Computed values

formula, symmetry, case, functional, remark, result
Pt4Rh4W, "P1, no. 1", -, r2SCAN, -, ΔE_f -0.17 eV/atom
Ca2Lu3ScO8, Cm, -, r2SCAN, -, ΔE_f -3.65 eV/atom
Pd5Sn2, Cccm, 119Sn Mössbauer spectrum, r2SCAN, -, Sn Mössbauer shift δ (w.r.t. CaSnO3 or SnO2) 1.65 mm/s; Sn Mössbauer ΔE_Q 0.78 mm/s; electric field gradient V_zz at Sn -9.16 ×10²¹ V/m²; η_Q(Sn) 0.38
Cu4InMg, "F-43m, no. 216", -, r2SCAN, -, energy below which phonons contribute half of the electrical resistivity at 77 K 12 meV
Sc4Pd2CuAl, R-3m, -, r2SCAN, -, L* (CIELAB colour) 68; CIELAB red-green coordinate a* 4; b* 5; C*_ab 7
CsSn, "P-43n, no. 218", at 300 K, r2SCAN, -, 50% thermal conductivity accumulation frequency 11 cm-1; 90% thermal conductivity accumulation frequency 25 cm-1
F4MnTl, "C2/c, no. 15", at 300 K, r²SCAN+U, -, lattice thermal conductivity (k_L) 0.86 W m-1 K-1; lattice thermal conductivity κ_l in the absence of isotopic disorder 0.86 W m-1 K-1; polycrystalline lattice thermal conductivity (100 nm grain size) 0.82 W m-1 K-1; lattice thermal diffusivity α_L 0.36 mm²/s; C_V per unit volume 2.38 MJ/(m³ K); heat-capacity-weighted mean anharmonic linewidth relative to frequency (%) 7.7
Al5CoSc, "P4/mmm, no. 123", -, MACE-MPA-0 (machine-learned potential), -, lowest optical-branch frequency at the BZ center (negative for an imaginary mode) 168.1 cm-1
BaIrP2Ru, "I-4m2, no. 119", -, r2SCAN, -, real dielectric function ε_1(633 nm) 5.3; imaginary dielectric function ε_2(633 nm) 17
(010)-oriented CuGe2La surface, "Cmcm, no. 63", "terminated by Cu over 2 Ge and, on the other side, terminated by La over Ge", r2SCAN, -, mean E_surf 1.40 J/m²; azimuthally averaged mean surface stress (tensile > 0) 1.1 N/m
AlGaSe5Sr2, "Cmc21, no. 36", aluminum vacancy, HSE06, further charges may be stable, transition level (3+/+) above E_v 0.07 eV; transition level (3+/+) below E_c 2.20 eV; transition level (+/-) above E_v 1.03 eV; transition level (+/-) below E_c 1.24 eV; double acceptor level (-/2-) above E_v 1.17 eV; double acceptor level (-/2-) below E_c 1.10 eV
film of PdTe(10-10) on CsH(100), -, -, r²SCAN+rVV10 with HSE06 band edges, this method failed a lab check: a barrier's change between two metals on one substrate, n-type Schottky barrier 2.83 eV; p-type Schottky barrier 0.393 eV
Mg2SeS, R-3m, "S vacancy, in the growth that favours it most", r²SCAN with HSE06 band edges, -, charge-state +2 formation energy (E_F at the VB maximum) -2.33 eV; charge-state +1 formation energy (E_F at the VB maximum) -0.58 eV; charge-state 0 formation energy (E_F at the VB maximum) 1.50 eV; charge-state -1 formation energy (E_F at the VB maximum) 4.81 eV
Ga3Ir2RuZr3, "P-62m, no. 189", -, r2SCAN, -, worst-axis ρ_0λ 34.9 ×10⁻¹⁶ Ω m²
AuGePd2Sr, "P4/nmm, no. 129", -, r2SCAN, -, Sr 4d contribution to N(E_F) in states per eV per Sr atom 0.23; Pd 4d contribution to N(E_F) in states per eV per Pd atom 0.28; Au 5d contribution to N(E_F) in states per eV per Au atom 0.10; Ge 4s contribution to N(E_F) in states per eV per Ge atom 0.027; Ge 4p contribution to N(E_F) in states per eV per Ge atom 0.65
(112)-oriented CaCu2Ga8 surface, "I4/mmm, no. 139", -, r2SCAN, -, surface energy σ 0.89 J/m²
Ca6N2Se3, R-3c, -, r2SCAN, -, ε_s 14.7
SbTeY, "I4/mmm, no. 139", Sb-121 Mossbauer data, r²SCAN+rVV10, -, "δ_IS (Sb, rel. to InSb) -1.16 mm/s; Sb quadrupole coupling constant 18.05 mm/s; electric field gradient V_zz at Sb -41.2 ×10²¹ V/m²; η_Q(Sb) 0.15"
GaSi2V5, "I4/mcm, no. 140", -, r2SCAN, -, V 3d contribution to N(E_F) in states per eV per V atom 1.07; Si 3p contribution to N(E_F) in states per eV per Si atom 0.082; Ga 4s contribution to N(E_F) in states per eV per Ga atom 0.008; Ga 4p contribution to N(E_F) in states per eV per Ga atom 0.15
Mo4O16Rb4Th, "C2/c, no. 15", "thorium antisite on the rubidium site, site 8f at 0.11 0.25 0.21, in the growth that favours it most", r²SCAN with HSE06 band edges, further charges may be stable, charge-state +3 formation energy (E_F at the VB maximum) -7.71 eV; charge-state +2 formation energy (E_F at the VB maximum) -4.10 eV; charge-state +1 formation energy (E_F at the VB maximum) -0.34 eV; charge-state 0 formation energy (E_F at the VB maximum) 3.99 eV
F6Na2Ru, "P-31m, no. 162", "neutral ruthenium antisite on the sodium site, 27-atom cell", r2SCAN, -, electronic density of states near the Fermi level (within about 0.4 eV) 0.282 states/eV per atom; spin polarization around the Fermi energy -94.20 %; total magnetization of the cell 5 Bohr magnetons; maximum spin magnetic moment on a single atom 1.031 Bohr magnetons
Sc4In3Se, Cmmm, -, PET-OMAD-S (machine-learned potential), -, lowest optical-branch frequency at the BZ center (negative for an imaginary mode) -55.68 cm-1
As2BaCu2La, "P-3m1, no. 164", -, r2SCAN, -, electric field gradient V_zz at As -5.73 ×10²¹ V/m²; η_Q(As) 0.00; modulus of the arsenic nuclear quadrupole coupling e²Qq/h 43.1 MHz; highest NQR transition frequency for As 21.6 MHz
Ba2O6SnZr, "Fm-3m, no. 225", -, LDA, -, ΔE_f -3.16 eV/atom
C15H14O5, P21, -, r²SCAN+rVV10, -, effective mass of electrons along the crystallographic b axis 5.3 mₑ; conduction-band effective mass at 11° from the a axis 30 mₑ
Ti3Mo on amorphous Al2O3, -, -, r²SCAN with HSE06 band edges, a learned potential made the glass; doubtful, p-type Schottky barrier 4.52 eV
CoFe3Ti4, "Pmmm, no. 47", -, r²SCAN with spin–orbit coupling, -, net spin magnetization 0.13 T
Nb3TeCl7, P-3m1, -, HSE06 with spin–orbit coupling, "The electrons are so heavy that they may hop rather than move in bands, which the calculation assumes", undoped Seebeck coefficient at 900 K in the density-of-states scattering model -399 uV/K
B2CPrRh2, "I4/mmm, no. 139", -, r2SCAN, -, L* (CIELAB colour) 75; CIELAB red-green coordinate a* 0.00; b* -3; C*_ab 3
CuPtTe4, P2/m, -, r²SCAN+rVV10, -, real dielectric function ε_1(633 nm) -1.6; imaginary dielectric function ε_2(633 nm) 18
Ti2AlB2, Cmmm, -, r2SCAN, -, V/N 11.3 A^3/atom
Pa2Rb3ScTe6, "C2/m, no. 12", -, r²SCAN+rVV10, -, V/N 35.9 A^3/atom